First-principles data

At the r²SCAN with HSE06 band edges level, N_{O} in trigonal ordered AgIn0.5Al0.5O2 in P-3m1 (site 2d at 1/3 2/3 0.09, in equilibrium with the phases into which the crystal would decompose) (remark: further charges may be stable) shows a defect formation energy with EF halfway between the VBM and CBM of 5.02 eV. According to HISS, triclinic bismuth thallium iron oxide (BiTl2FeO6) in P1 (spins 120° spiral) has a maximum local spin moment of 4.075 μB and a total energy with respect to the ferromagnetically initialised state of -6.039 meV per Fe atom. At the r²SCAN+rVV10 level, monoclinic lithium barium gallium sulfide (LiBa2GaS4) in P21/m shows a Pugh ratio (K/G) of 2.00, a P-wave velocity VP of 4.43 km s⁻¹, a shear sound velocity of 2.43 km s⁻¹, an average sound speed v_avg of 2.70 km s⁻¹, a Debye characteristic temperature of 276 K and a theoretical minimum κL of 0.61 W/mK. According to PBEsol+DMFT at 600 K with a fixed double counting, orthorhombic cobalt palladium sulfide (CoPdS2) in Pmmm (double counting: fixed, bands: pbesol, kelvin: 600) has a share of the density of states projected onto magnetic ions at the poorer gap edge in dynamical mean-field theory (0 if there is no gap or a wide band sets it) of 0.00 %. According to hybrid DFT (HSE06), Ce2CN2O2 in P-3m1 (on the lattice of Sm2CN2O2) (remark: doubtful) has a computed electronic band gap of 2.55 eV. At the r²SCAN+rVV10 level, amorphous In0.11Te0.39Se0.5 (remark: a learned potential made the glass) shows a density ρ of 5.300 g/cm^3, an elastic modulus of 19.352 GPa, a mean coordination number (MCN) of 2.542, a mean bond length of 2.655 Å and a formation energy E_f of -0.081 eV per atom. At the DFT (r2SCAN) level, hexagonal intermetallic Ba2AuZnSn2 in P-6m2 (remark: metallic, and in good metals electrons carry most of the heat) shows a Pugh ratio (K/G) of 1.82, a P-wave velocity VP of 3.33 km s⁻¹, a shear sound velocity of 1.88 km s⁻¹, an average sound speed v_avg of 2.09 km s⁻¹, a Debye characteristic temperature of 196 K and a theoretical minimum κL of 0.39 W/mK. At the r²SCAN with HSE06 band edges level, As_{Te} in trigonal AgAsTeO6 in P-31c (remark: further charges may be stable) shows a 0–0 transition energy for electron capture starting from charge state 0 of 1.44 eV, a relaxation energy for electron capture in charge state 0 of 0.28 eV, an average phonon energy for electron capture in charge state 0 of 57 meV, a lower bound on the electron–phonon coupling strength (Huang–Rhys S) for electron capture at defect charge 0 of 4.9, a classical electron capture barrier ΔEb (initial charge 0) of 1.21 eV and a vertical emission energy for radiative electron capture by the 0 state of 1.16 eV. According to r²SCAN+rVV10, the (20-1) surface of Ge2AsTe4 in C2/m (ending in Te over Ge) has a vertical relaxation of surface tellurium (negative towards the centre of the slab) of 0.01 Å. At the DFT (r2SCAN) level, tetragonal calcium tin nitride (CaSnN2) in I-42d shows a CBM effective mass of 0.28 mₑ. According to r²SCAN+rVV10, amorphous In0.63Sn0.37O1.69 (remark: a learned potential made the glass) has a ⟨Z*⟩ of In of 3.31 e, a ⟨Z*⟩ of O of -2.12 e and a ⟨Z*⟩ of Sn of 4.01 e. At the r²SCAN with spin–orbit coupling level, p-type conduction in tetragonal calcium ruthenium arsenide (CaRu2As2) in I4/mmm (remark: The undoped crystal's own electrons and holes change the coefficient by 10 μV/K or more up to 10²¹ per cm³ at 300 K, up to 10²¹ at 600 K and up to 10²¹ at 900 K, and the second set's often at heavier doping and lower temperature too. Those values, of which some even have their sign reversed, hang on the overlap, and on giving electrons and holes the same relaxation time. r2SCAN can close a real gap. HSE06 gives these bands no gap) shows a thermoelectric power at room temperature and a carrier density of 1e+18 cm⁻³ of -2 uV/K, a thermoelectric power at room temperature and a carrier density of 1e+19 cm⁻³ of -2 uV/K, a thermoelectric power at room temperature and a carrier density of 1e+20 cm⁻³ of -2 uV/K and a thermoelectric power at room temperature and a carrier density of 1e+21 cm⁻³ of -2 uV/K. At the DFT (r2SCAN) level, cubic thallium tantalum oxide (TlTaO3) in Fd-3m shows a magnetization M of 0.00 μB per atom. At the r²SCAN+rVV10 level, triclinic C12H15NO4S in P-1 shows an electron density-of-states effective mass of 7.0 mₑ, a Nc at room temperature of 4.6e+20 per cm³, a CB1–CB2 separation of 0.21 eV, a hole mass of 6.6 mₑ, a hole DOS effective mass of 5.7 mₑ and a 300 K effective density of valence-band states NV of 3.5e+20 per cm³. According to DFT (PBEsol), triclinic ordered Ge2Te0.5Se0.5S2 in P1 has an atomic volume of 32.2 Å³ per atom. According to DFT (r2SCAN), triclinic intermetallic Pd4Cu7Ag in P-1 has a plasma frequency of 6.21 eV, a root-mean-square Fermi velocity of 7.96 ×10⁵ m/s, an electrical resistivity times electron MFP of 10.5 ×10⁻¹⁶ Ω m², a minimum plasma frequency of 5.95 eV, a Drude plasma energy (maximum over directions) of 6.64 eV and a ρ0λ along the best axis of 9.42 ×10⁻¹⁶ Ω m².